Y3CoGe2 (space group Pnma) by DFT-r2SCAN => avg. Bader vol. (Y) 17.3 Å^3, avg. Bader vol. (Co) 19.4 Å^3, avg. Bader vol. (Ge) 31.2 Å^3
Ca2BaTe3 (space group P-3m1), at 300 K by r2SCAN+rVV10 => a-axis lattice thermal conductivity 4.1 W m⁻¹ K⁻¹, b-axis lattice thermal conductivity 4.1 W m⁻¹ K⁻¹, κ_lat (c axis) 4.5 W m⁻¹ K⁻¹
hexagonal Laves phase Mg2Ca by DFT-r2SCAN => Eliashberg coupling constant λ 0.21, relative contribution of the three lowest phonon branches to λ 12 %, superconducting critical temperature T_c 0.00 K, anisotropic superconducting transition temperature 0.00 K, γ (with electron-phonon mass enhancement) 4.6 mJ/(K² mol of formula units), spin-summed Fermi-level DOS 0.54 per eV per atom
Ga6Ag8Mg (space group R-3) by DFT-r2SCAN => real part of the dielectric function at 633 nm -24, ε″(633 nm) 19
ordered Hf0.25Zr0.75 (space group P63/mmc) by DFT-r2SCAN => atomic volume 23.2 Å³/atom
Cd3PrP3 (space group P63/mmc) by DFT-HSE06 => 600 K intrinsic carrier concentration 6.2e+15 per cm³, 900 K intrinsic carrier concentration 2.9e+17 per cm³
Sn4Pd4Co3ZrSc3 (space group R3m), double counting: fixed, bands: r2scan, kelvin: 600 by r2SCAN+DMFT at 600 K with a fixed double counting, paramagnetic => E_g (DMFT, paramagnetic) 0.0 eV, maximum persistent local magnetic moment along one axis in the paramagnetic state (DMFT) 0.92 μB, largest equal-time local moment along one axis in DMFT 1.52 μB
Al9Cu11 (space group P2/m) by DFT-r2SCAN => Drude plasma frequency 6.36 eV, root-mean-square Fermi velocity 9.90 ×10⁵ m/s, ρλ 12.6 ×10⁻¹⁶ Ω m², minimum plasma energy ħω_p 5.14 eV, maximum plasma frequency 7.48 eV, ρ × λ (best axis) 9.43 ×10⁻¹⁶ Ω m²
Ga2Ru2BaC (space group P4/mmm) by DFT-HSE06 => calculated bandgap 0.00 eV
amorphous indium magnesium oxide (In0.74Mg0.26O1.37) by r2SCAN with HSE06's shift (remark: a learned potential made the glass) => refractive index at a wavelength of 633 nm 2.058
WTa2Ti (space group P4/mmm) by DFT-PBEsol => Debye characteristic temperature from elastic data 240.2 K
LaOs2 (space group P63/mmc) by DFT-r2SCAN => worst-axis resistivity scaling figure of merit ρ_0 × λ 14.8 ×10⁻¹⁶ Ω m²
Mg4K2Cs2Sb3As (space group I4mm) by HISS => atomic volume 33.5 Å³/atom
GaLaN (space group Cmcm) by DFT-r2SCAN => shear modulus μ 53.2 GPa, modulus of elasticity 136 GPa, Poisson's ratio 0.28, crystal density 6.75 g/cc, K 94.1 GPa
BaAg2ZnF8 (space group P-1), neutral F interstitial, 36-atom cell by DFT-PBEsol => average DOS within approximately ±0.4 eV of the Fermi level 0.380 states/eV per atom
CaB6O10 (space group P21/c) by DFT-r2SCAN => average electron effective mass 0.67 m₀
CeLi2N2 (space group P-3m1), holes by r2SCAN with spin–orbit coupling (remark: The undoped crystal's own electrons and holes change the coefficient by 10 μV/K or more up to 10¹⁸ per cm³ at 900 K, and the second set's often at heavier doping and lower temperature too. Those values hang on the gap, and on giving electrons and holes the same relaxation time. r2SCAN usually makes a gap too narrow. HSE06 gives these bands a gap of 2.68 eV) => thermopower at 600 K for a doping level of 1e+18 cm⁻³ 691 uV/K, thermopower at 600 K for a doping level of 1e+19 cm⁻³ 493 uV/K, thermopower at 600 K for a doping level of 1e+20 cm⁻³ 303 uV/K, thermopower at 600 K for a doping level of 1e+21 cm⁻³ 163 uV/K
InGaN2 (010) [wurtzite (10-10)]/trigonal GeO2 (10-10) heterojunction by r2SCAN+rVV10 with HSE06 band edges => valence-band offset (film minus the substrate) 2.28 eV, conduction-band offset (film minus the substrate) -1.55 eV
SnNaP (space group P63mc) by r2SCAN+rVV10 and r2SCAN => maximum thickness-shear-mode (TSM) coupling coefficient k² 3.3 %, largest thin-film piezoelectric coefficient e_31,f 0.22 C/m2, maximum energy harvesting figure of merit 0.47 GPa
Mn2Pd6Au (space group Fmmm) by DFT-r2SCAN => incompressibility 160 GPa
NbSnF6 (space group C2/m) by DFT-r2SCAN => V_zz(Sn) -1.90 ×10²¹ V/m², (V_xx − V_yy)/V_zz at the Sn site 0.15, V_zz(Nb) -12.2 ×10²¹ V/m², (V_xx − V_yy)/V_zz at the Nb site 0.66, Nb quadrupolar coupling magnitude 94.4 MHz, highest-frequency Nb NQR line 15.2 MHz
SnMgCe (space group Pnma) by DFT-r2SCAN => atomic volume 27.7 Å³/atom
Fe-Ni-Hf glass (23 at.% Ni and 14 at.% Hf, balance Fe) by DFT-r2SCAN (remark: a learned potential made the glass; this method failed its lab check) => phonon contribution to the thermal conductivity at 300 K 0.69 W m⁻¹ K⁻¹
Al2VTa (space group P4/mmm) by DFT-r2SCAN => calculated bandgap 0.00 eV